Computed values

r²SCAN+rVV10 gives melt-quenched amorphous Si0.95Al0.05O0.208N1.178 (remark: a learned potential made the glass) a harmonic heat capacity at 500 K of 0.957 J g⁻¹ K⁻¹ and a harmonic heat capacity at 600 K of 1.03 J g⁻¹ K⁻¹.
r²SCAN+rVV10 predicts that RaHoAgS3 (space group C2/m) has an electron effective mass of 0.46 m_e.